| crystal | space group | method | result |
|---|---|---|---|
| Mg2TaN3 | C2/c | r²SCAN | electron Fröhlich coupling constant 1.37; polaron binding energy E_pol (electron) 105 meV; electron polaron effective mass 0.84 m_e; dimensionless Fröhlich hole–phonon coupling constant 1.38; hole polaron binding energy 105 meV; polaron-renormalised hole mass 0.85 m_e |
| C11H16N4O2S | P-1 | r²SCAN+rVV10 shifted to the HSE06 gap | n(0) 1.75; high-frequency relative permittivity 3.06; n at 589 nm 1.79; long-wavelength Δn 0.308; refractive-index anisotropy at 589 nm 0.354; Abbe number Vd 23 |